InAlSiO₄ (space group #173) / HSE06 / average volume per atom 15.2 Å³ per atom
Zr₃Rh₄Ge₄ (space group #71), wavelength: 633, thickness: 10 / r2SCAN / C*ab 3 / solar-weighted absorptance of a planar surface 46 % / visible light transmittance of a 10 nm thick film 21 % / spectral width of the hyperbolic region 0.00 eV
KRh₂Ge₂ (space group #139) / r2SCAN / ρ 6.36 g/cm³ / signed distance to the hull of all other phases (positive above) 10 meV per atom / E_coh 4.40 eV atom⁻¹ / total density of states (TDOS) at EF 0.35 per eV per atom
YCuSe₂ (space group #62) / HSE06 / calculated E_gap 2.20 eV
Ti₄CdZn (space group #123), spin-unpolarized / r2SCAN / average volume per atom 17.1 Å³ per atom
GdNiZnGa₃ (space group #51) / r2SCAN+rVV10 / modulus of rigidity (G) 61 GPa / tensile modulus 153 GPa
Heusler Co2HfSn (space group Fm-3m), double counting: fixed, kelvin: 600 / PBEsol+DMFT at 600 K with a fixed double counting / spectral weight on magnetic ions normalised to the total at the poorer edge of the DMFT energy gap, assigned 0 if there is no gap or a broad band sets it 0.0 % / site-averaged persistent magnetic moment μ_Co in DMFT 0.6 Bohr magnetons
BaThTe4 (space group C2/m), (110) surface, 11.4 Å film / r2SCAN / calculated E_gap 1.50 eV